- Ni2CoHf2MgSb3 in Pnma, No. 62: r2SCAN meta-GGA net magnetic moment 0.00 μB per formula unit
- Bi2AgNaS4 in Imma, No. 74: r2SCAN meta-GGA net magnetic moment 0.00 μB per formula unit
- Sn2Rh2Ba in I4/mmm, No. 139: DFT (PBEsol) net magnetic moment 0.00 μB per formula unit
- ZnBaGe2Se6 in P1, No. 1: r2SCAN+rVV10 net magnetic moment 0.00 μB per formula unit
- TiBiAl2O6 in R3: optB88-vdW (remark: another spin order may be lower) net magnetic moment 1.00 μB per formula unit
- Zn2V in I4/mmm, No. 139: r2SCAN meta-GGA net magnetic moment 0.00 μB per formula unit
- TiTa3S8 in P-3m1: r2SCAN meta-GGA net magnetic moment 0.00 μB per formula unit
- NiVCl6 in P-31m: r2SCAN+U (remark: the magnetic order is undecided) net magnetic moment 3.00 μB per formula unit
- Al2S3 in P-3m1, No. 164: HSE06+D3 net magnetic moment 0.00 μB per formula unit
- TiSnB2O6 in R-3, No. 148: r2SCAN meta-GGA net magnetic moment 0.00 μB per formula unit
- CrZnKTe3 in P21/m, No. 11: r2SCAN+rVV10 net magnetic moment 3.0 μB per formula unit
- As2TeS2 in Cm: r2SCAN+rVV10 net magnetic moment 0.00 μB per formula unit
- Mn3Zr2Ge4 in Fmmm, No. 69: r2SCAN meta-GGA (remark: another spin order may be lower) net magnetic moment 5.73 μB per formula unit
- VScCsF6 in Imma, No. 74: r2SCAN+U net magnetic moment 3.00 μB per formula unit
- VTi4Se8 in C2/m, No. 12: r2SCAN meta-GGA net magnetic moment 0.00 μB per formula unit
- Na2Fe2Se3S in C2: r2SCAN+rVV10 net magnetic moment 0.00 μB per formula unit
- UPbLi2Br8 in P-1, No. 2: r2SCAN+U net magnetic moment 2.00 μB per formula unit
- O3-type CrNaO2: DFT-LDA (remark: other calculations of this phase find no net moment) net magnetic moment 3.0 μB per formula unit
- AlZn2AgSe4 in I-42m, No. 121: r2SCAN meta-GGA net magnetic moment 0.00 μB per formula unit
- CuBaSO6 in P312, No. 149: PBEsol+SOC (remark: another spin order may be lower) net magnetic moment 0.99 μB per formula unit
- Bi2MnCa in P4/nmm, No. 129: r2SCAN meta-GGA (remark: not the ground state) net magnetic moment 4.14 μB per formula unit
- Sn2CaAs2 in R-3m, No. 166: r2SCAN+rVV10 net magnetic moment 0.00 μB per formula unit
- NaLiFe2O4 in Imma: r2SCAN meta-GGA net magnetic moment 0.00 μB per formula unit
- RhNi4Fe in P6/mmm, No. 191: r2SCAN meta-GGA net magnetic moment 6.88 μB per formula unit